{"formula": "NiRh2F11", "sg": "Iba2", "xc": "r2SCAN+U+rVV10", "field gradient Vzz (Ni) [×10²¹ V/m²]": 4.34, "field gradient's asymmetry (Ni)": 0.70, "quadrupole coupling size (Ni) [MHz]": 17.0, "highest NQR line (Ni) [MHz]": 9.17, "field gradient Vzz (Rh) [×10²¹ V/m²]": 12.4, "field gradient's asymmetry (Rh)": 0.53}
{"formula": "rhombohedral Pb3(AsO4)Br3", "sg": "R3m", "xc": "r2SCAN+rVV10", "field gradient Vzz (Br) [×10²¹ V/m²]": -9.08, "field gradient's asymmetry (Br)": 0.16, "quadrupole coupling size (Br) [MHz]": 67.8, "highest NQR line (Br) [MHz]": 34.0}
{"formula": "monoclinic Ba8Pd2In", "sg": "C2/m", "xc": "r2SCAN meta-GGA", "field gradient Vzz (Pd) [×10²¹ V/m²]": -8.54, "field gradient's asymmetry (Pd)": 0.09, "quadrupole coupling size (Pd) [MHz]": 136, "highest NQR line (Pd) [MHz]": 40.8, "field gradient Vzz (In) [×10²¹ V/m²]": -3.65, "field gradient's asymmetry (In)": 0.24}
{"formula": "Gd2Co2Hg", "sg": "Cmmm", "xc": "r2SCAN meta-GGA", "field gradient Vzz (Gd) [×10²¹ V/m²]": -7.77, "field gradient's asymmetry (Gd)": 0.44, "quadrupole coupling size (Gd) [MHz]": 239, "highest NQR line (Gd) [MHz]": 123, "field gradient Vzz (Co) [×10²¹ V/m²]": -3.34, "field gradient's asymmetry (Co)": 0.08}